Computed values

Lu7InO12 (No. 6) by r²SCAN+rVV10 => ΔH_f -3.56 eV atom⁻¹
Ag8Ge, slab cut parallel to the (100) plane, about 9 Å thick, with Au for the outermost Ag by DFT-PBEsol => work function φ 4.99 eV
Y3Pt4Ge13 (No. 9) by DFT (r2SCAN) => ΔH_f -0.52 eV atom⁻¹
AgCu5 (No. 155) by DFT (r2SCAN) => mass density 9.435 g/cc, mean nearest-neighbour (NN) spacing 2.566 Å, lattice parameter a 4.505 Å, c lattice constant 12.78 Å, mean distance d_avg of the 12 nearest atoms from the Ag site 2.610 Å